Computed values

formula	symmetry	system	theory	remark	result
hexagonal ScWC2 (scandium tungsten carbide)	P6_3/mmc	-	DFT-r2SCAN	-	real part of the relative permittivity at 633 nm 7.7; optical dielectric constant (imaginary part, 633 nm) 11
LuAl	Pm-3m	+1.6% uniaxial strain along [001]	SevenNet-l3i5 (machine-learned potential)	-	frequency of the lowest Γ-point optical mode (negative values denote imaginary frequencies) 233.9 1/cm
tetragonal Y-Co-Au compound Y2CoAu	P4/mmm	-	DFT-r2SCAN	-	Y 4d PDOS at EF (states/eV/Y atom) 0.50; Co 3d PDOS at EF (states/eV/Co atom) 0.27; Au 5d PDOS at EF (states/eV/Au atom) 0.060
trigonal Ag2TiS3 (silver titanium sulfide)	P31m	-	r2SCAN+rVV10	-	shear modulus μ 19 GPa; Young's modulus 53 GPa
tetragonal FrGaO2 (francium gallium oxide)	I-42d	-	DFT-PBEsol	-	ρ 7.440 g/cm^3; mean NN distance 2.172 Å; a 5.950 Å; lattice parameter c 8.190 Å; Ga-site bond length averaged over the 4 nearest neighbours 1.856 Å
δ-WN	P-6m2	-	DFT-r2SCAN	-	CIELAB lightness L* 83; CIELAB a* (+ red, − green) 7; color parameter b* 25; chroma C* 26
rhombohedral Tl3Sc3PaS8 (thallium scandium protactinium sulfide)	R-3m	-	r2SCAN+rVV10	-	single-axis rms displacement u_rms (Tl, 298 K) 0.159 Å; single-axis rms displacement u_rms (Sc, 298 K) 0.096 Å; single-axis rms displacement u_rms (Pa, 298 K) 0.094 Å; single-axis rms displacement u_rms (S, 298 K) 0.099 Å
monoclinic FeAlSb6 (iron aluminum antimonide)	C2/m	-	r2SCAN+rVV10	-	Fe 3d PDOS at EF (states/eV/Fe atom) 0.94; Al 3p PDOS at EF (states/eV/Al atom) 0.075; Sb 5s PDOS at EF (states/eV/Sb atom) 0.021; Sb 5p PDOS at EF (states/eV/Sb atom) 0.24
rhombohedral RbZn2(BO3)Cl2	R32	n-type conduction	HSE06 + spin-orbit coupling	-	Seebeck coefficient S at T = 300 K and doping concentration 1e+18 cm⁻³ -401 μV K⁻¹; Seebeck coefficient S at T = 300 K and doping concentration 1e+19 cm⁻³ -210 μV K⁻¹; Seebeck coefficient S at T = 300 K and doping concentration 1e+20 cm⁻³ -67 μV K⁻¹
triclinic KHg2PdF8 (potassium mercury palladium fluoride)	P-1	-	DFT-r2SCAN	-	E above hull 59 meV/atom; crystal binding energy relative to isolated atoms 2.88 eV/atom; ρ 6.24 g/cm^3; DFT+SOC formation energy -1.795 eV/atom
SrMg3(CO3)4	R32	-	r2SCAN shifted to the HSE06 gap	-	direct absorption onset at α = 1 μm⁻¹ 7.22 eV; calculated absorption onset energy minus bandgap 0.27 eV; direct absorption onset at α = 10 μm⁻¹ 8.25 eV; α_direct at λ = 589 nm 0.00 per μm; ideal PCE at 0.5 μm absorber thickness (direct transitions only) 0.0 %
rhombohedral Hf2CSb	R-3m	-	DFT-r2SCAN	-	CIELAB lightness L* 77; CIELAB a* (+ red, − green) -4; color parameter b* 9; chroma C* 10
La7Rh5	C2/m	-	r2SCAN with the coupling to phonons	-	linear specific heat coefficient γel (r2SCAN, incl. any SOC correction) 26.52 mJ/(mol K²)
hexagonal MgMn3Rh3P4 (magnesium manganese rhodium phosphide)	P-6m2	-	DFT-r2SCAN	-	compression modulus 142 GPa
PtLi7	Fm-3m	+1% biaxial strain in the (001) plane	DFT-HSE06	doubtful: the k-mesh, or the interpolation on it, may be too coarse	density of states within about 0.2 eV of the Fermi energy 0.250 states/eV per atom
monoclinic RhTaO4 (rhodium tantalum oxide)	P2/c	-	r2SCAN shifted to the HSE06 gap	-	nb(589 nm) 2.62; principal refractive index at 589 nm (20° from a) 2.65; n at 589 nm along the indicatrix axis 21° from the crystallographic c axis 2.70
orthorhombic Hf-Ti compound Hf2Ti	Pnma	-	DFT-r2SCAN	-	hafnium 5d occupation number per atom 3.1; hafnium 5d band centre (filled states only, Fermi level at zero) -1.81 eV; titanium 3d occupation number per atom 2.9; titanium 3d band centre (filled states only, Fermi level at zero) -1.37 eV
monoclinic Mn3In2F8 (manganese indium fluoride)	C2/m	-	r2SCAN+U+rVV10	-	average Bader volume per Mn atom 10.1 Å3; average Bader volume per In atom 35.4 Å3; average Bader volume per F atom 15.9 Å3
Y2RhIrAl	Imm2	-	DFT-r2SCAN	-	ρa(300 K) 21 μΩ-cm; b-axis resistivity at 300 K 67 μΩ-cm; resistivity ρc at T = 300 K 89 μΩ-cm
monoclinic FeAsTe	P2_1/c	-	DD-r2SCANH with spin-orbit coupling	-	difference between the lowest direct and fundamental band gaps (E_dir − Eg) in DD-r2SCANH 0.00 eV
tetragonal V-Rh-Pd compound V2RhPd	P4/mmm	-	DFT-r2SCAN	-	bare Drude plasma energy 4.60 eV; lowest unscreened intraband plasma energy over electric-field directions 4.45 eV; position of the lowest plasmon resonance 11.30 eV; LSPR quality factor −ε′/ε″ (λ = 633 nm) 0.19; percentage of solar radiation absorbed by an opaque slab 35 %; visible light transmittance of a 10 nm film 14 %
wurtz-stannite Cu2FeSiS4	-	-	DFT-HSE06	-	calculated band-gap energy 2.5 eV
orthorhombic Sr-Bi compound Sr2Bi3	Immm	-	DFT-PBEsol	-	formation enthalpy -0.7 eV/atom
fluorite CaF2	-	Na_{Ca}-V_{Ca} complex	PBE0	the host may rearrange around Na_Ca–v_Ca(0); the host may rearrange around v_Ca(0)	binding energy for (Na_{Ca}-V_{Ca})^{×} formed from Na_{Ca}^{×} + V_{Ca}^{×} (energy cost of separating the pair) 0.99 eV
orthorhombic Li2PtO3 (lithium platinum oxide)	Fddd	-	G0W0@r2SCAN (with r2SCAN's spin-orbit coupling added)	-	calculated lowest direct G₀W₀ quasiparticle gap including SOC 4.06 eV; lowest direct bandgap relative to the fundamental bandgap (one-shot GW with spin-orbit interaction) 0.02 eV
tetragonal Sc-Zr-Bi compound Sc3ZrBi2	P-4m2	-	DFT-r2SCAN	-	net magnetic moment μ 0.0 μB/atom
rhombohedral ScCo3Si7 (scandium cobalt silicide)	R-3c	-	DFT-r2SCAN	-	formation enthalpy -0.5 eV/atom
LaMg9Ag2	I41/amd	-	DFT-r2SCAN	-	Mg–Ag nearest-neighbor distance 2.87 Å; La–Mg nearest-neighbor distance 3.67 Å
tetragonal NaMgSb (sodium magnesium antimonide)	P4/nmm	-	r2SCAN + spin-orbit coupling	-	Seebeck coefficient at zero doping and 900 K with 1/τ(E) ∝ DOS(E) -208 μV K⁻¹
TaPt5	C2/m	-3% biaxial strain in the (001) plane	MACE-MPA-0 (machine-learned potential)	-	frequency of the lowest Γ-point optical mode (negative values denote imaginary frequencies) 93.81 1/cm
PbGe5O12	P-31m	(11-24) surface	DFT-r2SCAN	-	surface energy σ 1.1 J/m2
rhombohedral K2Hg(SO4)2	R-3m	-	DFT-r2SCAN	-	S–O nearest-neighbor distance 1.45 Å; Hg–O nearest-neighbor distance 2.47 Å; K–O nearest-neighbor distance 2.53 Å